Calculated properties

Q: What does r2SCAN+U give for Cs3MnF7 (P4/mbm)?
A: The mean on site force constant (Cs) is 34 N/m, the mean on site force constant (Mn) is 663 N/m and the mean on site force constant (F) is 119 N/m.

Task: estimate the r2SCAN+rVV10 result for AgAuGa2Te4 (I-4).
Answer: mean on site force constant (Ag) 57 N/m, mean on site force constant (Au) 50 N/m, mean on site force constant (Ga) 121 N/m and mean on site force constant (Te) 124 N/m

Task: estimate the r²SCAN result for As₄SiSnZn₂ (I4̄2m).
Answer: mean on site force constant (Zn) 110 N/m, mean on site force constant (Sn) 159 N/m, mean on site force constant (Si) 197 N/m and mean on site force constant (As) 167 N/m

Q: What does r²SCAN give for AgHf₂O₈Te (Cmmm)?
A: The mean on site force constant (Ag) is 198 N/m, the mean on site force constant (Hf) is 327 N/m, the mean on site force constant (Te) is 693 N/m and the mean on site force constant (O) is 222 N/m.

Task: estimate the r2SCAN+rVV10 result for AgGaGeSe4 (I-4).
Answer: mean on site force constant (Ag) 54 N/m, mean on site force constant (Ga) 157 N/m, mean on site force constant (Ge) 206 N/m and mean on site force constant (Se) 131 N/m

Q: What does r2SCAN+U give for MgO₃V (Cmcm)?
A: The mean on site force constant (Mg) is 189 N/m, the mean on site force constant (V) is 606 N/m and the mean on site force constant (O) is 251 N/m.

Q: What does r2SCAN+rVV10 give for AuCl₈H₂Tl (P1̄)?
A: The mean on site force constant (Tl) is 168 N/m, the mean on site force constant (Au) is 302 N/m, the mean on site force constant (H) is 106 N/m and the mean on site force constant (Cl) is 103 N/m.